an estimate of Eu²⁺'s light (r2SCAN+U ΔSCF and a learned potential's force constants) predicts that cubic perovskite SrLiF3 has an estimated Eu²⁺ emission bandwidth at 300 K of 180 meV. an estimate of Eu²⁺'s light (r2SCAN+U ΔSCF and a learned potential's force constants) predicts that SrSiF6 (space group R-3) has an estimated Eu²⁺ emission bandwidth at 300 K of 140 meV.